* Ba3Sr4Gd3Y3PtTe12 (R3, rhombohedral): hybrid DFT (HSE06) calculated band gap 0.27 eV
* Y8CP3Te4 (R-3m, rhombohedral): r2SCAN+rVV10 field gradient Vzz (C) 0.11 ×10²¹ V/m², field gradient's asymmetry (C) 0.00, field gradient Vzz (P) -0.47 ×10²¹ V/m², field gradient's asymmetry (P) 0.05
* In3GaTeSe3 (Pm, monoclinic), isolated sheet, layer number N = 1: MVS electron effective mass 0.49 electron masses
* Pd5AgSi (P4/mmm, tetragonal): HISS calculated band gap 0.00 eV